SrGaO [R-3m] by r2SCAN -> unit cell volume (hexagonal axes) 345.8 Å³, number of atoms in the cell 18
Ru2BaSb2 [I4/mmm] by SG4 -> cell volume V 232.0 Å³, number of formula units Z 2
HfTaW4C4 [P2/m] by HISS -> volume of the unit cell 118.7 Å³, number of atoms in the cell 10
LaCu4Al2 [I4/mmm] by r2SCAN -> unit-cell volume (14 atoms) 219.5 Å³
MnHgBr4 [R-3m] by r2SCAN+rVV10 -> unit cell volume (hexagonal axes) 504.2 Å³, number of atoms in the cell 18
SnBiYO6 [P321] by r2SCAN+rVV10 -> cell volume 360.4 Å³, number of formula units Z 3, volume per atom 13.35 Å³
Ga5AlN3As3 [P31m] by PBEsol -> cell volume (12 atoms) 197.1 Å³
Ni4Cr [I4/m] by SevenNet-l3i5 (machine-learned potential) -> unit cell volume 109.2 Å³, number of formula units Z 2
AlGaP2 [P-4m2] by MACE-MPA-0+D3(BJ) (machine-learned potential) -> unit cell volume 80.88 Å³, number of atoms in the cell 4, volume per atom 20.22 Å³
Ga2AgMo [P4/mmm] by LDA -> unit cell volume (Z = 1) 58.77 Å³
AgPt2Ca8 [Cm] by r2SCAN -> unit cell volume 678.5 Å³, number of formula units Z 2
GaMn3C [Pm-3m] by r2SCAN -> unit cell volume 62.95 Å³, number of atoms in the cell 5